First-principles data

formula & space group & system & method & peak τ-scaled power factor σS²/τ at 300 K under the constraint abs(S) ≥ 100 μV K⁻¹ [×10¹⁰ W/(m K² s)] \\
\hline
monoclinic SrTa$_{2}$O$_{6}$ & #12 & conduction electrons & HSE06+SOC & 8.1 \\